NiIrGe (Pnma) | DFT (r2SCAN) | energy above hull: 71 meV/atom | cohesive energy: 5.40 eV/atom | states at Fermi level: 0.61 per eV per atom | unenhanced Sommerfeld coefficient: 4.32 mJ/(mol K²) | density: 13.74 g/cm³ | formation energy with spin-orbit coupling: -0.174 eV/atom
La2CuAg2 (Amm2) | DFT (r2SCAN) | energy above hull: 33 meV/atom | cohesive energy: 3.72 eV/atom | states at Fermi level: 0.64 per eV per atom | unenhanced Sommerfeld coefficient: 7.55 mJ/(mol K²) | density: 7.51 g/cm³
Si0.68B0.17Al0.09Ba0.06O1.294N0.344 glass | r2SCAN+rVV10 (remark: a learned potential made the glass) | vibrational entropy at 300 K: 1.67 k_B per atom | zero-point energy: 106 meV/atom
Ca2Cu4GaSi3 (P4mm) | DFT (r2SCAN) | energy above hull: 11 meV/atom | cohesive energy: 4.06 eV/atom | states at Fermi level: 0.36 per eV per atom | unenhanced Sommerfeld coefficient: 8.5 mJ/(mol K²) | density: 4.94 g/cm³
Ti3HfCN3 (I4mm) | PBEsol+DMFT | electronic heat capacity coefficient γ: 7.760 mJ/(mol K²)
La2Rh3IrSb4 (P-4m2) | DFT (r2SCAN) | energy above hull: 16 meV/atom | cohesive energy: 5.04 eV/atom | states at Fermi level: 0.57 per eV per atom | unenhanced Sommerfeld coefficient: 13.4 mJ/(mol K²) | density: 9.65 g/cm³ | formation energy with spin-orbit coupling: -0.884 eV/atom
RuCo4Ni3 (Pmm2) | PBEsol+DMFT | electronic heat capacity coefficient γ: 112.32 mJ/(mol K²)
MoMnP (P-62m) | DFT (r2SCAN) | energy above hull: 21 meV/atom | cohesive energy: 4.57 eV/atom | states at Fermi level: 0.45 per eV per atom | unenhanced Sommerfeld coefficient: 3.15 mJ/(mol K²) | density: 7.88 g/cm³